Computed values

K₂O₆Pd₂Zn [C2/m] by HSE06 => theoretical minimum vertical gap between the valence and conduction bands 3.08 eV, theoretical electronic band gap E_g with SOC included 3.07 eV
GeIn₂Li₂S₆ [Cc], geometry optimized with r2SCAN by G0W0 from HSE06 => theoretical minimum vertical gap between the valence and conduction bands 3.96 eV [experimental value: band gap = 3.45 eV]
BiO₈Pa₂Pm [Pmmm] by HSE06 (remark: 4f levels left out) => theoretical minimum vertical gap between the valence and conduction bands 3.30 eV, theoretical electronic band gap E_g with SOC included 2.99 eV, theoretical E_g^dir (with SOC) 3.15 eV
ordered SnSe₁.₅S₀.₅ [P-1] by HSE06 => theoretical minimum vertical gap between the valence and conduction bands 1.20 eV, theoretical electronic band gap E_g with SOC included 1.07 eV, theoretical E_g^dir (with SOC) 1.12 eV